Computed values

Formula & Space group & Method & Remark & Result \\
\hline
Ba3Ca4Sn4 & Immm & r2SCAN shifted to the HSE06 gap & - & refractive index n along [100] at λ = 589 nm 3.86; refractive index n$_{b}$ at 589 nm 5.49; c-axis refractive index at 589 nm 4.44 \\
ThIrSi$_{3}$ & #107 & r2SCAN & - & D(E$_{F}$) with spin-orbit interaction 0.34 per eV per atom \\
CaSn$_{3}$ on top of ZnTe (001) & - & r2SCAN with HSE06 band edges & this method failed its lab check & n-type SBH 0.30 eV; p-type SBH 1.66 eV \\
Ca$_{2}$MnTaO$_{6}$ & #2 & r2SCAN + spin-orbit coupling & - & magnetocrystalline anisotropy energy per unit volume 1.32 MJ/m³; magnetocrystalline anisotropy energy 0.97 meV per magnetic atom \\
FeMoO4 & C2 & r2SCAN+U & - & electron m* (∥ b) 0.99 m0; electron effective mass along a direction 11° from the reciprocal axis c* 7.0 m0; effective electron mass at 11° to the a direction 30 m0 \\
BaRhPtBi$_{2}$ & #11 & r2SCAN+rVV10 & - & Ba 5p PDOS per atom integrated over occupied states 6.0; normalized first moment of the occupied Ba 5p projected density of states about E$_{F}$ -13.71 eV; Rh 4d PDOS per atom integrated over occupied states 8.6; normalized first moment of the occupied Rh 4d projected density of states about E$_{F}$ -2.07 eV; Pt 5d PDOS per atom integrated over occupied states 9.2; normalized first moment of the occupied Pt 5d projected density of states about E$_{F}$ -3.25 eV \\
BaHf$_{4}$(PO$_{4}$)$_{6}$ & #148 & r2SCAN & - & high-frequency edge of the phonon DOS 1249 cm^-1; highest Γ-point LO phonon wavenumber 1247 cm^-1; DOS-weighted average phonon frequency ω$_{av}$ 482 cm^-1; Debye temperature Θ$_{D}$ based on the mean phonon frequency ⟨ω⟩ 926 K; maximum phonon gap 340 cm^-1; vibrational energy at 0 K 89.7 meV per atom \\
AuGaSe2 & P42/m & r2SCAN+rVV10 & - & splitting of the top two valence bands 0.41 eV \\